| compound | symmetry | functional | field gradient Vzz (Hf) [×10²¹ V/m²] | field gradient's asymmetry (Hf) | quadrupole coupling size (Hf) [MHz] | highest NQR line (Hf) [MHz] | field gradient Vzz (Pt) [×10²¹ V/m²] | field gradient Vzz (Bi) [×10²¹ V/m²] |
|---|---|---|---|---|---|---|---|---|
| Hf6PtBi | Pm-3 | r2SCAN | -22.8 | 0.24 | 1855 | 395 | 0.00 | 0.00 |